Computed values

## Rb₂AgCl (#63)
DFT (LDA) results
cell volume (Z = 4): 551.3 Å³

## bulk Janus 3R-MoSSe
MACE-MPA-0+D3(BJ) (machine-learned potential) results
conventional cell volume (hexagonal axes): 167.9 Å³
number of atoms in the cell: 9
volume per atom: 18.65 Å³

## α-GeTe (R3m)
rev-vdW-DF2 results
volume of the conventional unit cell (hexagonal axes): 165.5 Å³
number of formula units Z: 3

## iron (#225)
DFT-PBEsol results
remark: doubtful
volume of the unit cell: 39.40 Å³
number of atoms in the cell: 4

## rutile titania
DFT (LDA) results
cell volume V (Z = 2): 60.35 Å³

## Bi₄O₇ (#2)
DFT-r2SCAN results
cell volume V: 343.9 Å³
number of formula units Z: 2

## Tl₃Bi₂Br₉ (#164)
DFT-PBE results
volume of the conventional unit cell: 559.9 Å³
number of formula units Z: 1

## HfAg2Zn3 (P6/mmm)
DFT-r2SCAN results
volume of the conventional unit cell: 99.30 Å³
number of atoms in the cell: 6

## HfVPd₆ (#123)
DFT-r2SCAN results
volume of the unit cell (8 atoms): 121.8 Å³
volume per atom: 15.23 Å³

## Ru₅Ni₃ (#156)
DFT-PBEsol results
cell volume V (8 atoms): 99.36 Å³

## WTiIr₂O₈ (#71)
DFT-PBE results
conventional cell volume: 264.2 Å³
number of atoms in the cell: 24

## V₂Pb (#139)
r²SCAN+SOC results
unit-cell volume: 98.84 Å³
number of formula units Z: 2